At the r2SCAN+rVV10 level, CoMo6Te6 (C2/m, no. 12) shows a B0 of 39 GPa.

At the r2SCAN+rVV10 level, MnZn7In16Sn8Sb31I (P1, no. 1) shows a B0 of 45 GPa.

At the r2SCAN+rVV10 level, Ag(C6H6N4)(PF6) (P-1) shows a B0 of 26 GPa.

According to r²SCAN, Mg3TiZn8 (P3m1) has a B0 of 83 GPa.

At the r²SCAN level, Ca8Mg2Pt (C2/m, no. 12) shows a B0 of 24 GPa.

According to PET-OMat-S (machine-learned potential), VTa2Se4 (C2/m, no. 12) has a B0 of 80 GPa.

At the r²SCAN level, ZrNb2Mo (Immm) shows a B0 of 160 GPa.

At the r²SCAN level, Sc8Ge3Te4S (R-3m) shows a B0 of 75 GPa.

At the r²SCAN level, La5YS6 (C2/m) shows a B0 of 86 GPa.

At the r2SCAN+rVV10 level, Cu2ZnGeTeS3 (P1, no. 1) shows a B0 of 76 GPa.

According to r2SCAN+U, Ba2CoSbO6 (I4/mmm, no. 139) has a B0 of 131 GPa.

At the r²SCAN level, La4IrGa12 (Im-3m, no. 229) shows a B0 of 78 GPa.

According to SevenNet-0 (machine-learned potential), Mg2ZrRh4Ge (P4/mmm) has a B0 of 160 GPa.

According to PET-OMAD-S (machine-learned potential), HfNb2Sn (P21/m, no. 11) (remark: doubtful) has a B0 of 133 GPa.

At the r²SCAN level, MgTa4Rh5 (P4/mmm, no. 123) shows a B0 of 205 GPa.

At the PET-OMat-S (machine-learned potential) level, LaRhGe (P4/nmm, no. 129) shows a B0 of 67 GPa.